DFT results

Ge3Si13 [P1] was studied in HSE06 + spin-orbit coupling, where its relaxation-time-normalized electrical conductivity of the undoped crystal along its most conductive axis at 600 K equals 0.00035 ×10¹⁸ per Ω m s, its relaxation-time-normalized electrical conductivity of the undoped crystal along its most conductive axis at 900 K equals 0.021 ×10¹⁸ per Ω m s, its second-largest eigenvalue of the σ/τ tensor at zero doping and 600 K equals 0.00034 ×10¹⁸ per Ω m s, its second-largest eigenvalue of the σ/τ tensor at zero doping and 900 K equals 0.021 ×10¹⁸ per Ω m s, its intrinsic conductivity per relaxation time σ/τ at 600 K along the least conductive axis equals 0.00032 ×10¹⁸ per Ω m s and its intrinsic conductivity per relaxation time σ/τ at 900 K along the least conductive axis equals 0.019 ×10¹⁸ per Ω m s.
Ba3Co(CN)3 [P63/m] was studied in r2SCAN + spin-orbit coupling (remark: The undoped crystal's own electrons and holes change the coefficient by 10 μV/K or more up to 10¹⁸ per cm³ at 600 K and up to 10¹⁹ at 900 K, and the second set's often at heavier doping and lower temperature too. Those values hang on the gap, and on giving electrons and holes the same relaxation time. r2SCAN usually makes a gap too narrow. HSE06 gives these bands a gap of 1.18 eV), where its intrinsic electrical conductivity in the a direction divided by the relaxation time at 600 K equals 0.0037 ×10¹⁸ per Ω m s, its intrinsic electrical conductivity in the a direction divided by the relaxation time at 900 K equals 0.069 ×10¹⁸ per Ω m s, its intrinsic σ/τ along c at 600 K equals 0.0059 ×10¹⁸ per Ω m s and its intrinsic σ/τ along c at 900 K equals 0.13 ×10¹⁸ per Ω m s.
Within r2SCAN + spin-orbit coupling, Li2SnS3 [C2/c] is found to have an intrinsic σ/τ at 900 K of 0.00019 ×10¹⁸ per Ω m s.
ottemannite Sn2S3 was studied in r2SCAN + spin-orbit coupling (remark: The undoped crystal's own electrons and holes change the coefficient by 10 μV/K or more up to 10¹⁹ per cm³ at 900 K, and the second set's often at heavier doping and lower temperature too. Those values hang on the gap, and on giving electrons and holes the same relaxation time. r2SCAN usually makes a gap too narrow. HSE06 gives these bands a gap of 1.23 eV), where its intrinsic σ/τ at 600 K equals 0.0040 ×10¹⁸ per Ω m s and its intrinsic σ/τ at 900 K equals 0.098 ×10¹⁸ per Ω m s.
Within HSE06 + spin-orbit coupling, BaSbSe2F [P-1] is found to have an intrinsic σ/τ at 900 K of 0.00025 ×10¹⁸ per Ω m s.
Bi2O2Se [I4/mmm] was studied in HSE06 + spin-orbit coupling, where its intrinsic σ/τ at 600 K equals 0.0035 ×10¹⁸ per Ω m s and its intrinsic σ/τ at 900 K equals 0.088 ×10¹⁸ per Ω m s.
NdSF [P4/nmm] was studied in r2SCAN + spin-orbit coupling, where its intrinsic electrical conductivity in the a direction divided by the relaxation time at 900 K equals 0.00045 ×10¹⁸ per Ω m s and its intrinsic σ/τ along c at 900 K equals 0.00014 ×10¹⁸ per Ω m s.
Cu2ZrTeSe2 [C2/m] was studied in HSE06 + spin-orbit coupling, where its intrinsic σ/τ at room temperature equals 3.5e-05 ×10¹⁸ per Ω m s, its intrinsic σ/τ at 600 K equals 0.023 ×10¹⁸ per Ω m s and its intrinsic σ/τ at 900 K equals 0.24 ×10¹⁸ per Ω m s.
Mg2ZnN2 [I4/mmm] was studied in HSE06 + spin-orbit coupling, where its intrinsic electrical conductivity in the a direction divided by the relaxation time at 900 K equals 0.0080 ×10¹⁸ per Ω m s and its intrinsic σ/τ along c at 900 K equals 0.0063 ×10¹⁸ per Ω m s.
Within r2SCAN + spin-orbit coupling, InAsTe3 [P21/m] (remark: The undoped crystal's own electrons and holes change the coefficient by 10 μV/K or more up to 10²⁰ per cm³ at 300 K, up to 10²¹ at 600 K and up to 10²¹ at 900 K, and the second set's often at heavier doping and lower temperature too. Those values, of which some even have their sign reversed, hang on the overlap, and on giving electrons and holes the same relaxation time. r2SCAN can close a real gap. HSE06 gives these bands a gap of 0.09 eV) is found to have an intrinsic conductivity per relaxation time σ/τ at room temperature along the least conductive axis of 2.0 ×10¹⁸ per Ω m s, an intrinsic conductivity per relaxation time σ/τ at 600 K along the least conductive axis of 3.8 ×10¹⁸ per Ω m s and an intrinsic conductivity per relaxation time σ/τ at 900 K along the least conductive axis of 7.0 ×10¹⁸ per Ω m s.
Within r2SCAN + spin-orbit coupling, Ba2P7Cl [P21/m] is found to have a relaxation-time-normalized electrical conductivity of the undoped crystal along its most conductive axis at 900 K of 0.0010 ×10¹⁸ per Ω m s, a second-largest eigenvalue of the σ/τ tensor at zero doping and 900 K of 0.00020 ×10¹⁸ per Ω m s and an intrinsic conductivity per relaxation time σ/τ at 900 K along the least conductive axis of 0.00015 ×10¹⁸ per Ω m s.
Within HSE06 + spin-orbit coupling, InGa4Sb5 [R3m] is found to have an intrinsic σ/τ at room temperature of 0.0061 ×10¹⁸ per Ω m s, an intrinsic σ/τ at 600 K of 0.16 ×10¹⁸ per Ω m s and an intrinsic σ/τ at 900 K of 0.62 ×10¹⁸ per Ω m s.